DFT results

YPd2Cu (I4/mmm) by DFT (r2SCAN) → energy width ΔE of the hyperbolic window 0.00 eV, average imaginary part of the interband relative permittivity (800–2500 nm) 16
Ti3V2Mo3 (Immm) by DFT (r2SCAN) → energy width ΔE of the hyperbolic window 0.00 eV, average imaginary part of the interband relative permittivity (800–2500 nm) 54